First-principles data

Q: What does r²SCAN give for the cobalt indium niobium sulfide CoInNbS₃ (P2₁/m, no. 11)?
A: The largest spin moment within a sphere is 1.48 μB.

Task: estimate the r2SCAN+U+rVV10 result for C₃H₇MnNO₆ (Pna2₁, no. 33).
Answer: largest spin moment within a sphere 4.28 μB, mean spin splitting in the top 1 eV of filled states 0.002 eV, mean spin splitting in the bottom 1 eV of empty states 0.011 eV and best other order less best altermagnet 0.0 meV per magnetic atom

Task: estimate the r²SCAN result for Y₂FeSn₄ intermetallic (Amm2, no. 38).
Answer: largest spin moment within a sphere 2.33 μB

Task: estimate the r2SCAN+rVV10 result for the potassium cerium telluride KCeTe₂ (R3̄m, no. 166).
Answer: largest spin moment within a sphere 1.04 μB

Task: estimate the r²SCAN result for LaGaIrO6 (P-31c).
Answer: largest spin moment within a sphere 1.12 μB

Q: What does r²SCAN give for the yttrium iron boride Y₄FeB₁₄ (P4/mnc, no. 128)?
A: The largest spin moment within a sphere is 0.60 μB and the best other order less best altermagnet is -24 meV per magnetic atom.

Q: What does r²SCAN give for AgMnPtO6 (C2/c)?
A: The largest spin moment within a sphere is 2.32 μB.

Q: What does r²SCAN give for the lanthanum chromium carbide La₁₂Cr₅C₁₅ (P6̄2m, no. 189)?
A: The largest spin moment within a sphere is 0.47 μB.

Task: estimate the r²SCAN result for the aluminum ruthenium oxide AlRu₂O₆ (P321, no. 150).
Answer: largest spin moment within a sphere 1.23 μB

Q: What does r²SCAN give for CrZn₁₅ intermetallic (P6̄m2, no. 187)?
A: The largest spin moment within a sphere is 3.39 μB.

Q: What does r²SCAN give for Ba₃YPtRuO₉ (C2/m, no. 12)?
A: The largest spin moment within a sphere is 1.47 μB.

Q: What does r²SCAN give for the chromium iridium carbide Cr₂IrC (R3m, no. 160)?
A: The largest spin moment within a sphere is 1.63 μB.